Task: estimate the r²SCAN result for Ga<sub>4</sub>LaNaS<sub>8</sub> (space group Fddd, orthorhombic).
Answer: elastic constant (C11) 106 GPa, elastic constant (C12) 21.0 GPa, elastic constant (C13) 19.3 GPa, elastic constant (C22) 82.0 GPa, elastic constant (C23) 24.1 GPa and elastic constant (C33) 55.6 GPa